First-principles data

strontium tin oxide Sr2SnO4 (P2_1/c) by r2SCAN -> volume of the conventional unit cell (Z = 4) 462.7 Å³, volume per atom 16.53 Å³
ZrNiBi intermetallic (F-43m) by HSE06 -> volume of the conventional unit cell 239.5 Å³, number of formula units Z 4
anti-rutile Ti2N by SevenNet-l3i5 (machine-learned potential) -> volume of the conventional unit cell (6 atoms) 74.69 Å³, volume per atom 12.45 Å³
strontium titanium ruthenium oxide Sr2TiRuO6 (C2/m) by r2SCAN -> volume of the conventional unit cell (Z = 2) 239.8 Å³
Ge2NBr (Pmn2_1) by rVV10 -> volume of the conventional unit cell (Z = 2) 161.6 Å³, volume per atom 20.20 Å³
hafnium niobium boride Hf2NbB6 (P6/mmm) by OFR2 -> volume of the conventional unit cell 86.39 Å³, number of formula units Z 1
Sn4GeSbI (I-4m2) by r2SCANh -> volume of the conventional unit cell (14 atoms) 476.4 Å³
copper zirconium tin sulfide Cu4ZrSnS6 (Cm) by r2SCAN -> volume of the conventional unit cell 478.6 Å³, number of atoms in the cell 24
ytterbium silver mercury germanide Yb3AgHg2Ge3 (Amm2) by MACE-MPA-0 (machine-learned potential) -> volume of the conventional unit cell (18 atoms) 405.1 Å³
Ag3Cl5 (C2/m) by PET-OMat-S (machine-learned potential) (remark: doubtful: it relaxed to a cell whose proportions differ from the given one's by over 8%) -> volume of the conventional unit cell 431.8 Å³, number of atoms in the cell 16
PrH3O3 (P63/m) by PBE -> volume of the conventional unit cell (Z = 2) 138.3 Å³
manganese copper antimonide MnCu5Sb (P4/mmm) by MACE-MPA-0 (machine-learned potential) -> volume of the conventional unit cell (Z = 1) 104.7 Å³, volume per atom 14.95 Å³
GaBNSb (Cm) by HISS -> volume of the conventional unit cell (Z = 2) 117.0 Å³
silver niobium oxide AgNbO3 (R-3) by PET-OMAD-S (machine-learned potential) -> volume of the conventional unit cell (hexagonal axes) 396.1 Å³, number of formula units Z 6
As2S3 (Pnma) by PET-OMat-S+D3(BJ) (machine-learned potential) -> volume of the conventional unit cell 420.3 Å³, number of formula units Z 4
yttrium nickel palladium arsenide Y4Ni3PdAs4 (Pmm2) by PBEsol -> volume of the conventional unit cell 217.9 Å³, number of atoms in the cell 12
zinc-blende CdS (F-43m) by PET-OMat-S (machine-learned potential) -> volume of the conventional unit cell (8 atoms) 209.2 Å³
Ge2Si (I4/mmm) by LDA -> volume of the conventional unit cell 102.2 Å³, number of atoms in the cell 6
Mg3Pd2Cu intermetallic (P4/mmm) by r2SCAN -> volume of the conventional unit cell 93.15 Å³, number of atoms in the cell 6
Ti3Pd5 intermetallic (P4/mmm) by EAM (force field) (remark: doubtful: it relaxed to a cell whose proportions differ from the given one's by over 8%) -> volume of the conventional unit cell (8 atoms) 131.1 Å³
In5N2P3 (Imm2) by PBEsol -> volume of the conventional unit cell 417.0 Å³, number of formula units Z 2
Sc3Cd2In intermetallic (P4/mmm) by BEEF-vdW -> volume of the conventional unit cell 135.8 Å³, number of formula units Z 1, volume per atom 22.63 Å³
LaYNi2O5 (Pm) by LDA+U -> volume of the conventional unit cell (Z = 2) 208.7 Å³
scandium gallium oxide ScGaO3 (R-3c) by MS0 -> volume of the conventional unit cell (hexagonal axes) 311.8 Å³, number of atoms in the cell 30
CoSi4 (I4/mmm) by r2SCAN -> volume of the conventional unit cell (10 atoms) 139.3 Å³
NiSn intermetallic (P6_3/mmc) by MS2 -> volume of the conventional unit cell (4 atoms) 66.47 Å³, volume per atom 16.62 Å³
TaNbSb2 (Pmm2) by PBEsol -> volume of the conventional unit cell 165.4 Å³, number of formula units Z 2, volume per atom 20.67 Å³
Co2PdZn2 intermetallic (P4/nmm) by r2SCAN -> volume of the conventional unit cell 127.2 Å³, number of formula units Z 2
Sc2SrSnO6 (R3) by MACE-MPA-0 (machine-learned potential) -> volume of the conventional unit cell (hexagonal axes) 401.2 Å³, number of formula units Z 3
TaW3 intermetallic (R-3m) by PBE -> volume of the conventional unit cell (hexagonal axes) 198.4 Å³, number of atoms in the cell 12
GeSiCSn (Pmm2) by PBE -> volume of the conventional unit cell 73.81 Å³, number of atoms in the cell 4
Ni2PAs (Amm2) by PBEsol -> volume of the conventional unit cell (24 atoms) 312.4 Å³